Computed values

Within PET-OMat-S (machine-learned potential), TaRhAu (#107) is found to have a cell volume V of 99.43 Å³ and a number of atoms in the cell of 6.

YTiCoSn (#216) was studied in r²SCAN, where its cell volume (16 atoms) equals 311.8 Å³.

YAlO3 (yttrium orthoaluminate) (#167) was studied in PBEsol+D3(BJ)-ATM, where its unit cell volume (hexagonal axes) equals 296.6 Å³, its number of atoms in the cell equals 30 and its volume per atom equals 9.887 Å³.

Mg3Si4O10(O2) (#9) was studied in r2SCAN+rVV10, where its unit cell volume equals 913.5 Å³ and its number of atoms in the cell equals 76.

Within rVV10, ordered GeS0.25Se0.75 (#6) is found to have a unit cell volume (8 atoms) of 195.1 Å³.

LuTaC2 (R-3m) was studied in HSE, where its cell volume (hexagonal axes, 12 atoms) equals 149.8 Å³.

Within rVV10, ordered Sn0.5Ge1.5O3 (#146) is found to have a unit cell volume (hexagonal axes, 30 atoms) of 441.8 Å³ and a volume per atom of 14.73 Å³.

AuBiO2 (#194) was studied in MACE-MPA-0 (machine-learned potential), where its cell volume equals 149.8 Å³ and its number of formula units Z equals 2.

Pb2TiHfO6 (#38) was studied in MACE-MPA-0+D3(BJ) (machine-learned potential), where its unit cell volume equals 271.1 Å³, its number of formula units Z equals 2 and its volume per atom equals 13.56 Å³.

CaBe2P2 (P-3m1) was studied in r²SCAN, where its unit cell volume equals 80.10 Å³ and its number of formula units Z equals 1.

FeMnB2 (#119) was studied in GGA-PBEsol, where its cell volume V (16 atoms) equals 126.7 Å³.

LaZnGe3 (#119) was studied in DFT-LDA, where its unit cell volume equals 201.4 Å³ and its number of formula units Z equals 2.

RbAgF3 (#140) was studied in r²SCAN, where its conventional cell volume (Z = 4) equals 330.8 Å³ and its volume per atom equals 16.54 Å³.

WO3 (tungsten trioxide) (#61) was studied in r2SCAN+rVV10, where its unit cell volume (32 atoms) equals 429.2 Å³.

SnS2 (tin disulfide) (#14) was studied in r2SCAN+rVV10, where its unit cell volume (Z = 16) equals 1425 Å³.

Ti2Ta2NbVC6 (Amm2) was studied in GGA-PBEsol, where its unit cell volume (24 atoms) equals 247.9 Å³ and its volume per atom equals 10.33 Å³.

O3-sodium cobalt oxide (#166) was studied in MACE-MPA-0 (machine-learned potential), where its unit cell volume (hexagonal axes) equals 120.2 Å³ and its number of formula units Z equals 3.

La2Pd6B (#164) was studied in r²SCAN, where its volume of the conventional unit cell (9 atoms) equals 159.7 Å³ and its volume per atom equals 17.74 Å³.

Within GGA-PBE, Li2EuO2 (#164) is found to have a cell volume V (5 atoms) of 58.85 Å³.

Within r²SCAN, Pt8Hg (#164) is found to have a unit cell volume of 566.6 Å³ and a number of atoms in the cell of 36.

Within PET-OMAD-S (machine-learned potential), Ga3PAs2 (#44) is found to have a volume of the unit cell of 261.4 Å³ and a number of atoms in the cell of 12.

Within MACE-MPA-0 (machine-learned potential), PtCuAl4 (#123) is found to have a unit cell volume of 102.7 Å³, a number of formula units Z of 1 and a volume per atom of 17.11 Å³.

Within MACE-MPA-0 (machine-learned potential), ZrHf3N4 (#65) is found to have a conventional cell volume of 188.7 Å³ and a number of formula units Z of 2.

Within r²SCAN, AlB2-type hafnium diboride (#191) is found to have a volume of the unit cell of 29.64 Å³ and a number of atoms in the cell of 3.